Simulation summary

* triclinic nickel tantalum chloride (NiTa₂Cl₁₂) (P1̄, #2): r2SCAN+rVV10 (remark: another spin order may be lower) net moment 2.00 μB/formula unit
* double perovskite Ba₂GdSbO₆: OFR2 (remark: other calculations of this phase find no net moment) net moment per formula unit 7.0 μB
* orthorhombic CaMoO₃: r2SCAN total magnetic moment 0.00 μB per formula unit
* orthorhombic lanthanum magnesium sulfide (La₂MgS₄) (Pnma, #62): HSE06 total spin moment per formula unit 0.00 μB